Calculated properties

## GeSb₂Se₂Te₂ (No. 119)
PBE results
unit cell volume (14 atoms): 420.8 Å³

## Hf₆Ga₂Ge (No. 123)
PBEsol results
conventional cell volume (Z = 1): 192.8 Å³

## Al₂Ga₃P₅ (No. 44)
MACE-MPA-0+D3(BJ) (machine-learned potential) results
unit cell volume: 404.4 Å³
number of atoms in the cell: 20
volume per atom: 20.22 Å³

## Cr₄OTe₃Cl₄ (No. 25)
rev-vdW-DF2 results
volume of the conventional unit cell: 269.5 Å³
number of formula units Z: 1

## Mg3Au4Al (P4/mmm)
r2SCAN results
unit cell volume: 136.8 Å³
number of formula units Z: 1

## UFe₂Si₂ (No. 139)
r2SCAN results
unit cell volume: 156.2 Å³
number of atoms in the cell: 10

## Hf₂ZrVN₄ (No. 47)
r2SCAN results
unit-cell volume: 90.17 Å³
number of atoms in the cell: 8

## Pb₂Zn₂S₃Te (No. 6)
HISS results
unit cell volume (8 atoms): 210.6 Å³
volume per atom: 26.32 Å³

## As₂Se₃ (arsenic(III) selenide) (No. 62)
rev-vdW-DF2 results
volume of the unit cell (Z = 4): 486.2 Å³

## Ba₃B₂N₄ (barium nitridoborate) (No. 19)
r2SCAN results
unit cell volume: 697.3 Å³
number of formula units Z: 4
volume per atom: 19.37 Å³

## Sn₂IrO₆ (No. 51)
r2SCAN results
unit cell volume: 417.6 Å³
number of atoms in the cell: 36
volume per atom: 11.60 Å³

## FeAlBO₄ (No. 62)
PBE+U results
unit-cell volume: 260.1 Å³
number of formula units Z: 4
volume per atom: 9.290 Å³

## ScSbTi4O11 (Cm)
PBEsol results
volume of the conventional unit cell (34 atoms): 404.6 Å³

## Mg₃Sc₂O₆ (No. 160)
HSE06 results
volume of the unit cell (hexagonal axes): 399.6 Å³
number of formula units Z: 3

## AlTaO₄ (aluminum orthotantalate) (No. 14)
r2SCAN results
unit-cell volume: 242.3 Å³
number of atoms in the cell: 24

## Ag₂HgSnS₃Se (No. 8)
PET-MAD-S 1.6 (machine-learned potential) results
unit cell volume: 407.6 Å³
number of atoms in the cell: 16
volume per atom: 25.47 Å³

## HfSbTe (No. 129)
r2SCAN results
cell volume: 150.8 Å³
number of formula units Z: 2

## RhCuAl4 (P4/mmm)
PBE results
unit-cell volume (Z = 1): 100.9 Å³

## BaCaNb₂O₆ (No. 155)
r2SCAN results
conventional cell volume (hexagonal axes, 30 atoms): 396.0 Å³
volume per atom: 13.20 Å³

## Be₄B₆O₁₃ (No. 160)
HSE06 results
unit cell volume (hexagonal axes, 69 atoms): 529.9 Å³

## MoAu₃ (No. 139)
SevenNet-0 (machine-learned potential) results
unit-cell volume: 138.8 Å³
number of atoms in the cell: 8
volume per atom: 17.35 Å³

## YCd₂ (No. 63)
PBEsol results
unit cell volume: 275.5 Å³
number of atoms in the cell: 12

## HfNiGe (No. 62)
PET-OMat-S (machine-learned potential) results
unit cell volume: 184.3 Å³
number of formula units Z: 4

## NaOH (caustic soda) (No. 160)
SevenNet-0 (machine-learned potential) results
cell volume V (hexagonal axes): 94.83 Å³
number of atoms in the cell: 9
volume per atom: 10.54 Å³

## Hf₂NbGe (No. 123)
MACE-MPA-0 (machine-learned potential) results
volume of the unit cell (4 atoms): 75.95 Å³
volume per atom: 18.99 Å³

## Ba₂TeO₃ (No. 44)
r²SCAN+rVV10 results
unit cell volume: 239.5 Å³
number of atoms in the cell: 12
volume per atom: 19.96 Å³

## Fe₄SnSi₃ (No. 146)
PBEsol results
cell volume (hexagonal axes, 24 atoms): 289.7 Å³

## Na2SrTa2Te7 (I4/mmm)
PBE results
cell volume: 854.4 Å³
number of atoms in the cell: 24

## NaMnP (No. 129)
r2SCAN results
cell volume: 117.2 Å³
number of atoms in the cell: 6

## YN2 (C2/c)
GAM results
conventional cell volume (Z = 4): 157.4 Å³
volume per atom: 13.11 Å³

## MgCdS₂ (No. 8)
PET-MAD-S 1.6 (machine-learned potential) results
cell volume: 383.2 Å³
number of formula units Z: 4
volume per atom: 23.95 Å³

## MoV₂TaC₄ (No. 25)
PBEsol results
cell volume (8 atoms): 77.65 Å³
volume per atom: 9.707 Å³